Q: What does r2SCAN+rVV10 give for Ba3Y3ScSe8 (R-3m)?
A: The Sc-site V_zz is 0.06 ×10²¹ V/m², the Sc quadrupolar asymmetry parameter η_Q is 0.00, the modulus of the scandium nuclear quadrupole coupling e²Qq/h is 0.328 MHz and the highest Sc NQR frequency is 0.070 MHz.

Task: estimate the hybrid DFT (HSE06) result for Pd substituting for Ni (site 2 of 3) in Y2Ni4GeSb3 (C222) (1 in 12).
Answer: average DOS within approximately ±0.4 eV of the Fermi level 0.341 states/eV per atom

Task: estimate the DFT (r2SCAN) result for BaMg2InGa (I4mm).
Answer: ħω_p 4.6 eV, ⟨v_F²⟩^(1/2) 0.74 ×10⁶ m/s, Allen–Dynes logarithmically averaged phonon energy 12 meV, Allen–Dynes root-mean-square phonon frequency ω_2 15 meV, Eliashberg function moment 2∫ω α²F(ω) dω 77 meV² and energy below which phonons contribute 50% of the EPC constant λ 11 meV

Task: estimate the DFT (LDA) result for hexagonal GaTe (P63/mmc) (+2.4% uniaxial strain along [1-100]).
Answer: frequency of the lowest Γ-point optical mode (negative values denote imaginary frequencies) 19.13 cm⁻¹

Q: What does PET-OMat-S (machine-learned potential) give for Sc3Ru2Zn4 (C2/m)?
A: The volume is 17.2 Å^3/atom.

Q: What does DFT (r2SCAN) give for WNi (P21/m)?
A: The modulus of rigidity is 84.9 GPa, the modulus of elasticity is 231 GPa, the Poisson's ratio (μ) is 0.36, the crystal density is 15.4 g/cc, the bulk modulus B is 282 GPa and the universal anisotropic index is 4.5.

Task: estimate the DFT (r2SCAN) result for Ca2Ag6In (P-3m1).
Answer: In-site V_zz 0.40 ×10²¹ V/m², In quadrupolar asymmetry parameter η_Q 0.00, modulus of the indium nuclear quadrupole coupling e²Qq/h 7.38 MHz and highest In NQR frequency 1.23 MHz

Task: estimate the DFT (r2SCAN) result for Am2Ti2O5S2 (I4/mmm).
Answer: average atomic basin volume of americium from Bader analysis 17.0 Å³, average atomic basin volume of titanium from Bader analysis 7.4 Å³, average atomic basin volume of oxygen from Bader analysis 14.4 Å³ and average atomic basin volume of sulfur from Bader analysis 22.6 Å³

Task: estimate the HSE06 with spin–orbit coupling result for p-type conduction in Rb2AgVS4 (Fddd).
Answer: 300 K Seebeck coefficient when doped to 1e+18 carriers per cubic centimeter 615 μV K⁻¹, 300 K Seebeck coefficient when doped to 1e+19 carriers per cubic centimeter 418 μV K⁻¹, 300 K Seebeck coefficient when doped to 1e+20 carriers per cubic centimeter 227 μV K⁻¹ and 300 K Seebeck coefficient when doped to 1e+21 carriers per cubic centimeter 82 μV K⁻¹

Task: estimate the r2SCAN with spin–orbit coupling result for n-type conduction in AgPtAsS2 (Cmc21) (remark: The undoped crystal's own electrons and holes change the coefficient by 10 μV/K or more up to 10¹⁸ per cm³ at 300 K, up to 10¹⁹ at 600 K and up to 10²⁰ at 900 K, and the second set's often at heavier doping and lower temperature too. Those values hang on the gap, and on giving electrons and holes the same relaxation time. r2SCAN usually makes a gap too narrow. HSE06 gives these bands a gap of 0.69 eV).
Answer: maximum S²σ/τ at 300 K 13 ×10¹⁰ W/(m K² s), maximum S²σ/τ at 600 K 38 ×10¹⁰ W/(m K² s) and maximum S²σ/τ at 900 K 61 ×10¹⁰ W/(m K² s)

Q: What does HSE06 with spin–orbit coupling give for holes in Sr3Ge2B6O16 (P-1) (remark: The holes are so heavy that they may hop rather than move in bands, which the calculation assumes)?
A: The 900 K Seebeck coefficient when doped to 1e+18 carriers per cubic centimeter is 829 μV K⁻¹, the 900 K Seebeck coefficient when doped to 1e+19 carriers per cubic centimeter is 631 μV K⁻¹, the 900 K Seebeck coefficient when doped to 1e+20 carriers per cubic centimeter is 432 μV K⁻¹ and the 900 K Seebeck coefficient when doped to 1e+21 carriers per cubic centimeter is 234 μV K⁻¹.

Task: estimate the DFT (r2SCAN) result for the (110) surface of Ca2HfS4 (Cmmm) (ending in half a plane of Ca over S).
Answer: isotropic surface stress f (tensile positive) -0.1 N/m

Q: What does DFT (r2SCAN) give for Zr3RhPt2Zn3 (P-62m)?
A: The dip position in the reflection spectrum is 740 nm and the reflectance R(λ_dip) is 43 %.

Task: estimate the r2SCAN+U+rVV10 result for MnGaCl5 (C2/c).
Answer: magnetic moment per atom 0.00 μ_B/atom

Q: What does r2SCAN+rVV10 give for C16H14 (P21)?
A: The electron effective mass m* is 2.80 m₀.

Q: What does r2SCAN+U give for GdCo2CmO6 (Pmc21)?
A: The largest local spin moment inside an integration sphere is 6.86 μB.

Task: estimate the DFT (r2SCAN) result for MnFeRuGe (F-43m).
Answer: log-log slope of magnetic moment versus volume 1.76 and bulk modulus B 156 GPa

Q: What does phonons at Γ and the response to a field (r2SCAN) give for Hf3GeO8 (I-42m)?
A: The static permittivity entered in the AMSET transport calculation is 22.2 and the effective polar-optical-phonon (POP) energy is 65 meV.

Task: estimate the MACE-MPA-0 (machine-learned potential) result for Ir2PbGa2 (P63/mmc).
Answer: volume 19.7 Å^3/atom

Task: estimate the DFT (r2SCAN) result for Sr2AuGaN (P21/m).
Answer: strontium 4d density of states at the Fermi energy per eV per strontium atom 0.57, gold 5d density of states at the Fermi energy per eV per gold atom 0.067, gallium 4s density of states at the Fermi energy per eV per gallium atom 0.11, gallium 4p density of states at the Fermi energy per eV per gallium atom 0.70 and nitrogen 2p density of states at the Fermi energy per eV per nitrogen atom 0.42

Q: What does r2SCAN with spin–orbit coupling give for n-type conduction in BiMg2AlO6 (R3)?
A: The 600 K Seebeck coefficient when doped to 1e+18 carriers per cubic centimeter is -484 μV K⁻¹, the 600 K Seebeck coefficient when doped to 1e+19 carriers per cubic centimeter is -290 μV K⁻¹ and the 600 K Seebeck coefficient when doped to 1e+20 carriers per cubic centimeter is -121 μV K⁻¹.

Q: What does HSE06 with spin–orbit coupling give for n-type conduction in Cs4KLiGa2F12 (R-3m)?
A: The maximum S²σ/τ at 300 K is 2.8 ×10¹⁰ W/(m K² s), the maximum S²σ/τ at 600 K is 8.0 ×10¹⁰ W/(m K² s) and the maximum S²σ/τ at 900 K is 14 ×10¹⁰ W/(m K² s).

Task: estimate the DFT (r2SCAN) result for Y2Mg3Fe2 (Cmmm).
Answer: formation energy from the elements 0.04 eV atom⁻¹

Q: What does r2SCAN+rVV10 give for Na4LaNp3Se8 (R-3m)?
A: The effective density of states in the valence band at 300 K is 8.1e+19 cm⁻³, the VB1–VB2 splitting in the spin channel of the VBM is 0.00 eV and the magnitude of the VBM offset between spin channels is 1.66 eV.